Calculated properties

monoclinic Cr4BiRbO14 [#14], missing Bi atom; HSE06; ε(3+/2+) − Ev 0.73 eV; Ec − ε(3+/2+) 2.69 eV; ε(2+/+) − Ev 0.98 eV; Ec − ε(2+/+) 2.45 eV; ε(+/3−) − Ev 1.61 eV; Ec − ε(+/3−) 1.82 eV
orthorhombic ZnMgSe2 [#33], Ni at the Mg position; r²SCAN+rVV10 with HSE06 band edges (remark: further charges may be stable); ε(+/0) − Ev 0.46 eV; Ec − ε(+/0) 2.66 eV; ε(0/−) − Ev 2.24 eV; Ec − ε(0/−) 0.88 eV
Sr2ZnSi2O7 [P-421m], F on O's site, site 4e at 0.36 0.86 0.74; HSE06; ε(+/−) − Ev 4.99 eV; Ec − ε(+/−) 0.82 eV
orthorhombic In2AuCuS4 [#42], H interstitial; r²SCAN with HSE06 band edges; ε(+/−) − Ev 1.59 eV; Ec − ε(+/−) 0.16 eV
monoclinic antimony trisulfide [#12], Mg at the Sb position, atomic position 4i: 0.13, 0, 0.49; r²SCAN+rVV10 with HSE06 band edges; ε(+/−) − Ev 0.11 eV; Ec − ε(+/−) 1.50 eV
wurtzite aluminum nitride, N interstitial complexed with Sc at the Al position; r2SCAN; ε(2+/+) − Ev -0.01 eV; ε(+/0) − Ev 1.21 eV; ε(0/−) − Ev 2.06 eV; ε(−/3−) − Ev 4.30 eV
amorphous W25O75, Sb at the W position, averaged over sites; HSE06 (remark: this method failed its lab check; a learned potential made the glass); ε(0/−) − Ev 1.37 eV; Ec − ε(0/−) 2.40 eV; ε(−/2−) − Ev 3.49 eV; Ec − ε(−/2−) 0.27 eV; ε(2−/3−) − Ev 2.43 eV; Ec − ε(2−/3−) 1.34 eV
wurtzite boron nitride, Li interstitial; r²SCAN with HSE06 band edges; ε(+/0) − Ev 6.41 eV; Ec − ε(+/0) 0.12 eV
Sr2MgSb2 [Cmc21], O on Sb's site, site 4a at 0 0.17 0.74; HSE06; ε(+/0) − Ev 1.09 eV; Ec − ε(+/0) 0.27 eV; ε(0/−) − Ev 1.31 eV; Ec − ε(0/−) 0.06 eV
monoclinic CdCu2GeTeSe3 [#8], missing Cd atom; r²SCAN+rVV10 with HSE06 band edges; ε(0/−) − Ev 0.04 eV; Ec − ε(0/−) 0.76 eV; ε(−/2−) − Ev 0.16 eV; Ec − ε(−/2−) 0.64 eV
orthorhombic zirconia [#29], Co at the Zr position; r²SCAN with HSE06 band edges; ε(2+/+) − Ev 0.89 eV; Ec − ε(2+/+) 4.61 eV; ε(+/0) − Ev 1.19 eV; Ec − ε(+/0) 4.30 eV
cubic yttrium oxide, N at the O position complexed with Ge at the Y position; PBE0; ε(4+/3+) − Ev 1.65 eV; ε(3+/+) − Ev 2.23 eV; ε(+/0) − Ev 2.48 eV; ε(0/2−) − Ev 4.49 eV